Calculated properties

Compound, Symmetry, System, Theory, Calculated energy gap [eV]
Ga2Ba, Imma, -, r²SCAN, 0.00
In4Au2Ni, R-3m, -, HSE06, 0.00
VTaO5, Pnma, -, GW (G₀W₀@r2SCAN), 3.99
Ga3Rh4Ge, P4/mmm, -, r²SCAN, 0.00
ordered ScTe0.5S0.5, P4/mmm, -, WC, 0.00
FeCa2O4, Cmce, -, HSE06, 0.00
ordered Ga0.5Al0.5N, R-3m, P = 9 GPa, CAM-B3LYP, 7.10
ThMgRb2Se4, P2/m, -, HSE06, 2.63